Calculated properties

Within PET-OMat-S (machine-learned potential), HgZn2SeTe2 (space group I-4m2) is found to have a volume of the conventional unit cell (12 atoms) of 356.7 Å³.
Within DFT-PBE, Rb$_2$CdICl$_3$ (space group Immm) is found to have a volume of the conventional unit cell (Z = 2) of 539.6 Å³ and a volume per atom of 38.54 Å³.
CoAg4Sn (space group C2/m) was studied in DFT-PBEsol, where its volume of the conventional unit cell (12 atoms) equals 198.1 Å³ and its volume per atom equals 16.51 Å³.
Within DFT-PBE, bcc indium is found to have a volume of the conventional unit cell (2 atoms) of 55.46 Å³.